Calculated properties

1. RbLaGe(CN₂)₄ in I4̄: r²SCAN V/N 16.9 A^3/atom
2. HfVCu₂Ge₄ in P4mm: r²SCAN V/N 15.0 A^3/atom
3. VBe₁₂ (vanadium dodecaberyllide) in I4/mmm: r²SCAN V/N 8.3 A^3/atom
4. MgCd4Se5 in I-4: r2SCAN+rVV10 V/N 27.9 A^3/atom
5. Mg₂VI₆ in P3̄1m: HSE06+D3 V/N 34.6 A^3/atom
6. K₄HoAc₃S₈ in R3̄m: r2SCAN+rVV10 V/N 29.3 A^3/atom
7. BaV4O6 in P4/mmm: r²SCAN V/N 10.9 A^3/atom
8. SnGe₇ in I4̄2m: PET-OMat-S (machine-learned potential) V/N 25.4 A^3/atom
9. LaMn4Sn6 in I-42m: r²SCAN V/N 22.4 A^3/atom
10. Ba₈Ag₂Ga in C2/m: r²SCAN V/N 45.3 A^3/atom
11. Sc₄Pd₂ZnIn in R3̄m: r²SCAN V/N 19.1 A^3/atom
12. MoAu₃ in I4/mmm: r²SCAN (remark: doubtful) V/N 17.7 A^3/atom